At the LDA level, As2 Ga4 N1 P1 (P-4m2, no. 115) shows a conventional cell volume (Z = 1) of 148.6 Å³.
According to PET-OMat-S (machine-learned potential), Ge4 Ni3 Pt1 (Pm, no. 6) has a unit cell volume of 116.1 Å³ and a number of formula units Z of 1.
At the r2SCAN+rVV10 level, As1 Ca2 P1 (P-6m2, no. 187) shows a cell volume of 199.1 Å³ and a number of formula units Z of 2.
According to r2SCAN+rVV10, Zn2In2S5 (R3m) has a volume of the unit cell (hexagonal axes) of 587.2 Å³, a number of atoms in the cell of 27 and a volume per atom of 21.75 Å³.
According to r2SCAN, D019 Ti<sub>3</sub>Sn (P6<sub>3</sub>/mmc, no. 194) has a cell volume of 142.8 Å³ and a number of atoms in the cell of 8.
At the SevenNet-0 (machine-learned potential) level, Al4 Mo1 (I4/m, no. 87) (remark: doubtful: it relaxed to a cell whose proportions differ from the given one's by over 8%) shows a volume of the conventional unit cell of 153.5 Å³ and a number of atoms in the cell of 10.
At the PBE level, Na4CaTe2Cl2 (I4/mmm) shows a unit cell volume (Z = 2) of 515.6 Å³.
According to PET-OMat-S (machine-learned potential), TiHfGa6 (P4/mmm) has a cell volume of 133.4 Å³ and a number of atoms in the cell of 8.
At the PBEsol level, Al1 As4 Ga1 In2 (Pmm2, no. 25) shows a volume of the unit cell of 203.1 Å³ and a number of atoms in the cell of 8.
At the rVV10 level, Hf1 S6 Sn1 Zr1 (R3, no. 146) shows a conventional cell volume (hexagonal axes, 27 atoms) of 631.3 Å³.
At the PBE+U level, Cu1 F6 Hg1 Mn1 (P-31c, no. 163) shows a unit cell volume (18 atoms) of 257.2 Å³.
At the r2SCAN+SOC level, Al3 Mo2 (C2/m, no. 12) shows a unit cell volume of 150.6 Å³ and a number of formula units Z of 2.